{"compound": "YScO2Te", "space_group": "P21/m, #11", "method": "DFT (r2SCAN)", "static dielectric constant": 17.3}
{"compound": "BaAlGaSe4", "space_group": "Ama2, #40", "system": "+3% uniaxial deformation along [001]", "method": "DFT (r2SCAN)", "static dielectric constant": 8.7}
{"compound": "SrLaAgTeSe2", "space_group": "Cmcm", "method": "r²SCAN and r²SCAN+rVV10", "static dielectric constant": 14.4}
{"compound": "NaAgC2N2", "space_group": "R-3m", "method": "DFT (PBEsol)", "static dielectric constant": 5.1}